## ZrTaFeRu (space group P4mm)
r2SCAN + spin-orbit coupling results
total spin magnetisation (μ₀M_spin): 0.19 T

## OsAmRa₂O₆ (space group Fm-3m, No. 225)
DFT (r2SCAN) results
imaginary part of the interband dielectric function at 3 eV: 0.60
imaginary part of the interband dielectric function at 5 eV: 2.7

## AuGeSiP₃ (space group Cm, No. 8), for T = 600 K
DFT (r2SCAN) results
remark: metallic, and in good metals electrons carry most of the heat; the lattice part leaves out scattering by electrons, so may be too high
lattice thermal conductivity κL in the a direction: 2.6 W/(m·K)
b-direction phonon thermal conductivity kph: 4.6 W/(m·K)
lattice thermal conductivity along the c axis: 2.6 W/(m·K)

## Au₈La₃Ge₃ (space group C2/m, No. 12)
DFT (r2SCAN) results
La 5d orbital occupancy per atom: 2.2
occupied La 5d band centre relative to EF: -3.05 eV
La 4f orbital occupancy per atom: 0.2
occupied La 4f band centre relative to EF: -2.38 eV
Au 5d orbital occupancy per atom: 9.6
occupied Au 5d band centre relative to EF: -4.81 eV

## Ir₂PbO₆ (space group P-31m, No. 162)
hybrid DFT (HSE06) results
largest magnitude of the magnetisation integrated over one Ir-centred atomic sphere: 0.67 μB
largest magnitude of the magnetisation integrated over one O-centred atomic sphere: 0.20 μB

## CdBeGe₂P₄ (space group I-4, No. 82), (101) facet, terminated by half a plane of Cd over P
DFT (r2SCAN) results
mean specific surface energy: 0.99 J/m^2
mean tensile surface stress τ (in-plane average): 0.8 N/m

## OsK₂F₆ (space group P-3m1, No. 164)
DFT (r2SCAN) results
hull distance: 0.0 meV atom⁻¹
cohesive energy per atom: 4.20 eV/atom
theoretical density: 4.79 g/cm^3
DFT+SOC formation energy: -2.519 eV/atom

## AgAsS (space group Pnma, No. 62), (100) facet, terminated by Ag over S, from the bulk band edges
DFT (r2SCAN) results
surface IP: 4.67 eV